DFT results

Compound	Symmetry	Functional	Result
Ca<sub>2</sub>GeP<sub>2</sub>	Cmc2<sub>1</sub>, No. 36	DFT (r2SCAN)	energy above hull 89 meV/atom; cohesive energy 3.90 eV/atom; density 3.17 g/cm³
Na3PdCr2S6	C2/m	DFT (r2SCAN)	energy above hull 48 meV/atom; cohesive energy 3.72 eV/atom; density 3.62 g/cm³
Sr<sub>5</sub>As<sub>2</sub>P<sub>6</sub>	C2/m, No. 12	r²SCAN+rVV10	energy above hull 12 meV/atom; cohesive energy 3.91 eV/atom; density 3.77 g/cm³
cesium copper tantalum sulfide CsCu<sub>2</sub>TaS<sub>4</sub>	Ama2, No. 40	r²SCAN+rVV10	energy above hull 0.0 meV/atom; cohesive energy 4.75 eV/atom; density 4.79 g/cm³; formation energy with spin-orbit coupling -1.035 eV/atom
K4Y3InS8	R-3m	r²SCAN+rVV10	energy above hull 23 meV/atom; cohesive energy 4.67 eV/atom; density 3.29 g/cm³
thallium beryllium plutonium fluoride TlBe<sub>2</sub>PuF<sub>8</sub>	R-3, No. 148	DFT (r2SCAN)	energy above hull 74 meV/atom; cohesive energy 5.08 eV/atom; density 5.71 g/cm³; formation energy with spin-orbit coupling -3.377 eV/atom
(C3H5ON2)(NO3)	Cc	r²SCAN+rVV10	energy above hull 532 meV/atom; cohesive energy 4.30 eV/atom; density 1.82 g/cm³
silver indium gallium selenide Ag<sub>3</sub>InGa<sub>2</sub>Se<sub>6</sub>	I-4, No. 82	r²SCAN+rVV10	energy above hull 1 meV/atom; cohesive energy 3.38 eV/atom; density 5.71 g/cm³
silver uranium iodide AgUI<sub>6</sub>	P-31m, No. 162	r²SCAN+rVV10	energy above hull 0.0 meV/atom; cohesive energy 3.01 eV/atom; density 5.75 g/cm³; formation energy with spin-orbit coupling -0.784 eV/atom
half-Heusler LiGaSi	-	DFT (r2SCAN)	energy above hull 44 meV/atom; cohesive energy 3.24 eV/atom; density 3.51 g/cm³
lithium cobalt chloride Li<sub>5</sub>CoCl<sub>8</sub>	Cmmm, No. 65	r²SCAN+U	energy above hull 29 meV/atom; density 2.42 g/cm³
thallium mercury manganese chloride Tl<sub>2</sub>HgMnCl<sub>6</sub>	C2/m, No. 12	r²SCAN+U+rVV10	energy above hull 31 meV/atom; density 5.57 g/cm³; formation energy with spin-orbit coupling -1.144 eV/atom
Eu2H3I	P-3m1	DFT (r2SCAN)	energy above hull 1 meV/atom; cohesive energy 3.11 eV/atom; density 6.49 g/cm³; formation energy with spin-orbit coupling -0.997 eV/atom
Na<sub>2</sub>B<sub>12</sub>I<sub>12</sub>	P-1, No. 2	r²SCAN+rVV10	energy above hull 0.0 meV/atom; cohesive energy 4.07 eV/atom; density 3.96 g/cm³; formation energy with spin-orbit coupling -0.395 eV/atom
La2Bi2O7	P21	DFT (r2SCAN)	energy above hull 61 meV/atom; cohesive energy 5.23 eV/atom; density 7.77 g/cm³; formation energy with spin-orbit coupling -2.209 eV/atom
rubidium magnesium neptunium bromide RbMgNpBr<sub>6</sub>	P-31c, No. 163	r²SCAN+U	energy above hull 33 meV/atom; density 3.99 g/cm³
C<sub>6</sub>H<sub>6</sub>ClNO<sub>2</sub>S	Cc, No. 9	r²SCAN+rVV10	energy above hull 291 meV/atom; cohesive energy 4.69 eV/atom; density 1.70 g/cm³
barium neptunium fluoride BaNp<sub>2</sub>F<sub>11</sub>	Ima2, No. 46	r²SCAN+U	energy above hull 11 meV/atom; density 4.91 g/cm³
Rb2NaNbTe4	I-42m	r²SCAN+rVV10	energy above hull 35 meV/atom; cohesive energy 3.35 eV/atom; density 4.41 g/cm³; formation energy with spin-orbit coupling -0.900 eV/atom
Ti<sub>3</sub>Sb<sub>2</sub>(PO<sub>4</sub>)<sub>6</sub>	R3, No. 146	DFT (r2SCAN)	energy above hull 70 meV/atom; cohesive energy 5.53 eV/atom; density 3.42 g/cm³; formation energy with spin-orbit coupling -2.448 eV/atom
thallium manganese iodide Tl<sub>6</sub>MnI<sub>8</sub>	P-31m, No. 162	r²SCAN+U+rVV10	energy above hull 52 meV/atom; density 6.42 g/cm³; formation energy with spin-orbit coupling -0.632 eV/atom
KBaEuWO<sub>6</sub>	F-43m, No. 216	DFT (r2SCAN)	energy above hull 10 meV/atom; cohesive energy 5.79 eV/atom; density 6.76 g/cm³; formation energy with spin-orbit coupling -2.789 eV/atom
strontium iron osmium oxide Sr<sub>2</sub>FeOsO<sub>6</sub>	Fm-3m, No. 225	r²SCAN+U	energy above hull 8 meV/atom; density 7.02 g/cm³; formation energy with spin-orbit coupling -2.298 eV/atom
Sr2CaMoO6	P21/c	DFT (r2SCAN)	energy above hull 0.0 meV/atom; cohesive energy 5.77 eV/atom; density 4.90 g/cm³